SevenNet-0 (machine-learned potential) predicts that orthorhombic ZrMo3CN (space group Imm2) has a unit cell volume (12 atoms) of 160.1 Å³ and a volume per atom of 13.34 Å³.
PET-OMAD-S (machine-learned potential) gives tetragonal copper aluminum telluride (space group I-42d) a volume of the conventional unit cell of 431.6 Å³, a number of atoms in the cell of 16 and a volume per atom of 26.97 Å³.
PBE predicts that orthorhombic Al4PAs2Sb (space group Amm2) has a unit cell volume of 390.7 Å³ and a number of formula units Z of 2.
PBEsol gives rhombohedral Ga7N3As4 (space group R3m) a conventional cell volume (hexagonal axes, Z = 3) of 734.3 Å³.
PBEsol predicts that tetragonal RbSnTe2 (space group I4/mcm) has a unit-cell volume (16 atoms) of 562.7 Å³.
LDA gives orthorhombic ZnYGaSn (space group Pmmm) a volume of the unit cell (4 atoms) of 78.11 Å³ and a volume per atom of 19.53 Å³.
PBE+D3(BJ) gives Mo4S7Se (space group Pm) a unit cell volume of 210.9 Å³, a number of formula units Z of 1 and a volume per atom of 17.58 Å³.
PBE predicts that rhombohedral manganese selenophosphate (space group R-3) has a unit cell volume (hexagonal axes, 30 atoms) of 813.0 Å³.
r2SCAN gives monoclinic Cu6Zn3Sn3Se4S8 (space group Cm) a unit cell volume (48 atoms) of 999.8 Å³.
PBEsol gives galena (lead sulphide) a conventional cell volume of 205.5 Å³ and a number of formula units Z of 4.
r2SCAN predicts that LaScTa2O8 (space group C2) has a unit cell volume (Z = 2) of 298.0 Å³ and a volume per atom of 12.42 Å³.
MACE-MPA-0 (machine-learned potential) predicts that TiNbMoCo (space group Imm2) has a conventional cell volume (8 atoms) of 122.6 Å³.
r2SCAN gives TaNbMoRh (space group F-43m) a unit-cell volume (Z = 4) of 260.0 Å³.
r2SCAN predicts that orthorhombic ZrPtSb (space group Pnma) has a unit-cell volume (Z = 4) of 241.7 Å³.
PBE+D3(BJ) predicts that monoclinic SnMoSe4 (space group P21/m) has a volume of the unit cell of 270.9 Å³, a number of formula units Z of 2 and a volume per atom of 22.57 Å³.
r2SCAN predicts that tetragonal YB2C2 (space group P4/mbm) has a unit cell volume of 101.9 Å³ and a number of atoms in the cell of 10.
r2SCAN gives orthorhombic CeRhGa3 (space group Cmcm) a volume of the unit cell of 379.8 Å³, a number of formula units Z of 4 and a volume per atom of 18.99 Å³.
r2SCAN gives monoclinic IrGeAs3 (space group P21) a conventional cell volume of 189.8 Å³ and a number of formula units Z of 2.
PBE predicts that tetragonal LiTiO3 (space group P4mm) has a cell volume V of 59.33 Å³ and a number of formula units Z of 1.
PET-OMat-S (machine-learned potential) gives Al4RhNi (space group I422) a unit-cell volume (Z = 2) of 183.7 Å³.
r2SCAN predicts that GeSi2O6 (space group C2/c) has a volume of the unit cell (Z = 4) of 461.2 Å³.
PBE predicts that Cd7Pb (space group P4/mmm) has a unit cell volume of 196.1 Å³ and a number of formula units Z of 1.
PBE gives monoclinic Ti2Nb3CrN6 (space group Cm) a unit cell volume of 242.6 Å³, a number of formula units Z of 2 and a volume per atom of 10.11 Å³.
PBEsol predicts that GaAlIn2N4 (space group Pc) has a unit-cell volume of 207.7 Å³ and a number of atoms in the cell of 16.